First-principles data

Crystal; Space group; Method; Remark; E_mix (ref. LaPtGa3 and LaPtGe3, both I4mm) [meV/atom]
Ga2 Ge1 La1 Pt1; Fmm2; DFT-LDA; doubtful: it includes the strain energy of another functional's geometry; -49.15